Computed values

| Crystal | Symmetry | Case | Functional | Result |
|---|---|---|---|---|
| GaAl2P2Sb | Cm | (010) surface, 6.0 Å film | DFT-HSE06 | surface electron affinity (EA) 4.8 eV |
| SrCaY₄O₈ | F4̄3m | (001) in-plane biaxial strain of -2.4% | DFT-r2SCAN | volume per atom 16 Å^3/atom |
| Ca2PbAlF9 | P-1 | - | r2SCAN+rVV10 | per-axis rms displacement of Ca atoms from equilibrium at 0 K 0.046 angstrom; per-axis rms displacement of Pb atoms from equilibrium at 0 K 0.037 angstrom; per-axis rms displacement of Al atoms from equilibrium at 0 K 0.045 angstrom; per-axis rms displacement of F atoms from equilibrium at 0 K 0.063 angstrom |
| BaAcAlS₄ | P2₁/m | - | r2SCAN+rVV10 shifted to the HSE06 gap | refractive index nb at 589 nm 2.29; index of refraction at 589 nm along a principal axis tilted 42° from a 2.30; RI at 589 nm (24° from the c axis) 2.34 |